DFT results

When the Nd2NCl3(1 1 0) surface (Pbcn, no. 60) (half a plane of Cl termination above Cl, from the bulk band edges) is calculated with HSE06 hybrid DFT (remark: 4f levels left out), the surface IP is 6.77 eV.

We ran HSE06 hybrid DFT on the Sr3As4(0 1 0) surface (Fdd2, no. 43) (SrAs termination above SrAs2, from the bulk band edges) and found that its surface IP is 3.74 eV.

We ran HSE06 hybrid DFT on the α-CsB5O8(1 0 0) surface (O termination above O and BO, from the bulk band edges) and found that its surface IP is 9.02 eV.

When the (110) surface of TiVO4 (Pmc21) (10.4 Å film) is calculated with r2SCAN meta-GGA, the surface IP is 5.68 eV.